r2SCAN+rVV10 gives Ni4Co2PdSe12 (C2/m) a volume of 18.6 Å³ per atom.

r2SCAN+rVV10 gives LuAsP4 (#11) a volume of 20.1 Å³ per atom.

r2SCAN with HSE06 band edges predicts that H at an interstitial site in Ca4GeN4 (#14) (in the growth environment that most promotes this defect) has a formation energy with Fermi level at valence band top (charge +1) of -0.98 eV, a formation energy with Fermi level at valence band top (charge 0) of 1.19 eV and a formation energy with Fermi level at valence band top (charge -1) of 2.37 eV.

r2SCAN+rVV10 gives YSe3 (#63) (remark: metallic, and in good metals electrons carry most of the heat) a bulk over shear modulus of 1.77, a longitudinal sound speed of 4.10 km/s, a transverse sound speed of 2.32 km/s, a mean sound speed of 2.58 km/s, a Debye temperature of 270 K and a minimum lattice thermal conductivity of 0.60 W/(m K).

r2SCAN+SOC gives holes in Sr2MgBiP (#36) (remark: The undoped crystal's own electrons and holes change the coefficient by 10 μV/K or more up to 10¹⁸ per cm³ at 900 K, and the second set's often at heavier doping and lower temperature too. Those values hang on the gap, and on giving electrons and holes the same relaxation time. r2SCAN usually makes a gap too narrow. HSE06 gives these bands a gap of 0.95 eV) a Seebeck coefficient at 900 K (doping 1e+18 per cm³) of 452 μV/K, a Seebeck coefficient at 900 K (doping 1e+19 per cm³) of 348 μV/K, a Seebeck coefficient at 900 K (doping 1e+20 per cm³) of 184 μV/K and a Seebeck coefficient at 900 K (doping 1e+21 per cm³) of 75 μV/K.

r2SCAN meta-GGA predicts that Fe2UO6 (#162) has an energy of formation of -2.33 eV per atom.

r2SCAN+rVV10 predicts that amorphous Al52Si35Hf13 oxide (remark: a learned potential made the glass) has a harmonic heat capacity (500 K) of 0.745 J/(g K) and a harmonic heat capacity (600 K) of 0.787 J/(g K).

r2SCAN meta-GGA predicts that Sr2Ag3Al4Si (#115) has an interband ε2 (0.5 eV) of 68, an interband ε2 (0.75 eV) of 60, an interband ε2 (1 eV) of 26, an interband ε2 (1.25 eV) of 14, an interband ε2 (1.5 eV) of 10 and an interband ε2 (2 eV) of 19.

r2SCAN meta-GGA gives VWC (P3m1) a mean Bader basin volume (V) of 9.4 Å³, a mean Bader basin volume (W) of 15.7 Å³ and a mean Bader basin volume (C) of 9.7 Å³.

r2SCAN+D4 gives Tl6SI4 (#128) an energy of formation of -0.68 eV per atom. Experiment gives it a formation enthalpy of -595.1 kJ/mol (298 K, EMF).

r2SCAN+rVV10 gives AlPS4 (#23) a highest phonon frequency of 607 cm-1, a highest longitudinal phonon frequency at gamma of 600 cm-1, a mean phonon frequency of 290 cm-1, a Debye temperature of the mean phonon frequency of 557 K, a widest phonon gap of 20 cm-1 and a zero point energy of 54.0 meV/atom.

r2SCAN meta-GGA gives LaAg6Ga2 (#123) a width of hyperbolic range of 0.00 eV and a mean interband ε2 from 800 to 2500 nm of 48.

r2SCAN meta-GGA gives Ga4AlSb5 (#8) a volume of 29.0 Å³ per atom.

HSE06+SOC predicts that electrons in Ba2(C3O3N3)(OCN) (#2) has a highest power factor over relaxation time (300 K) of 8.9 ×10¹⁰ W/(m K² s), a highest power factor over relaxation time (600 K) of 15 ×10¹⁰ W/(m K² s) and a highest power factor over relaxation time (900 K) of 16 ×10¹⁰ W/(m K² s).

r2SCAN+U+rVV10 gives Mn2SiO3(OH)2·H2O (Pca21) an electrons per atom (filled shells, Mn 3d) of 5.2, a band centre from the valence band top (filled shells, Mn 3d) of -2.34 eV, an electrons per atom (filled shells, H 1s) of 0.3, a band centre from the valence band top (filled shells, H 1s) of -8.04 eV, an electrons per atom (filled shells, Si 3p) of 0.9 and a band centre from the valence band top (filled shells, Si 3p) of -6.36 eV.

r2SCAN meta-GGA gives La3Sn7 (Cmmm) a resistivity rise at 300 K of 0.34 % per K, a resistivity at 77 K of 20 μΩ cm, a resistivity of 8nm wire along best of three axes at 300 K of 86 μΩ cm, a current weighted mean free path at 300 K of 3.4 nm, a Drude lifetime at 300 K of 4.8 fs and an electronic thermal conductivity by Wiedemann Franz at 300 K of 8.8 W/(m K).